Calculated properties

Calculations on orthorhombic GaPd2 in Pnma with phonons alone in r2SCAN, at 300 K yield an electron λ_mfp (300 K, r2SCAN, any SOC correction applied) of 8.3 nm and a phonon-limited electrical resistivity at 300 K (r2SCAN, including any spin-orbit correction) of 17.14 μΩ-cm.
With the Boltzmann equation for a metal (on r2SCAN's electron-phonon coupling, with PBEsol's spin-orbit correction), we obtain for hexagonal InPa in P-6m2 an electron λ_mfp (300 K, r2SCAN, any SOC correction applied) of 8.6 nm, a ρph(300 K) of 10.54 μΩ-cm, a line resistivity at 8 nm linewidth and 300 K (square cross-section, r2SCAN with any spin-orbit coupling correction) of 14.8 μΩ-cm, an electron transport relaxation time τtr at 300 K (Drude model, r2SCAN, incl. any SOC correction) of 14.6 fs, a ρ_max/ρ_min over directions (r2SCAN, SOC-corrected where applicable) of 2.22 and a r2SCAN electron-phonon resistivity at 300 K in the lowest-resistivity direction, including any SOC correction of 8.61 μΩ-cm.